First-principles data

| Crystal | Space group | Functional | Result |
|---|---|---|---|
| Sb5O7F9 | P1 | hybrid DFT (HSE06) | net magnetic moment 0.00 μB/formula unit |
| CaMg2 | Fd-3m | DFT (r2SCAN) | net moment 0.00 μB/formula unit |